Calculations on Ni2Fe10O15(SeO3)2 (R-3c) with r²SCAN+U+rVV10 yield a volume of the unit cell (hexagonal axes, Z = 6) of 2188 Å³.
Calculations on SnO (P6_3mc) with vdW-DF3-opt2 yield a volume of the unit cell (8 atoms) of 138.4 Å³.
With PET-OMat-S (machine-learned potential), we obtain for Cd3ZnSe2Te2 (Cm) a volume of the unit cell (16 atoms) of 499.6 Å³.
Calculations on CdZnV4O12 (P-1) with DFT-r2SCAN yield a volume of the unit cell of 206.5 Å³ and a number of atoms in the cell of 18.
With r²SCAN0, we obtain for Ni2TiAl (Fm-3m) a volume of the unit cell of 197.4 Å³ and a number of atoms in the cell of 16.
With DFT-r2SCAN, we obtain for InSnF3 (P4/nmm) a volume of the unit cell (Z = 2) of 196.3 Å³.
Calculations on Ti6InGa (P-6m2) with DFT-PBEsol yield a volume of the unit cell (8 atoms) of 133.0 Å³.
With DFT-HSE06, we obtain for chalcopyrite AgAlTe2 a volume of the unit cell of 492.2 Å³, a number of formula units Z of 4 and a volume per atom of 30.76 Å³.
With r²SCAN+rVV10, we obtain for NaEu2BiO6 (R3) a volume of the unit cell (hexagonal axes) of 434.7 Å³ and a number of atoms in the cell of 30.
Calculations on TaAl (P4/mmm) with DFT-r2SCAN yield a volume of the unit cell of 33.15 Å³ and a number of formula units Z of 1.
Calculations on LaSc4In5 (P4/mmm) with DFT-r2SCAN yield a volume of the unit cell of 239.3 Å³ and a number of atoms in the cell of 10.
With DFT-r2SCAN, we obtain for KZrO3 (C2/m) a volume of the unit cell of 289.7 Å³ and a number of atoms in the cell of 20.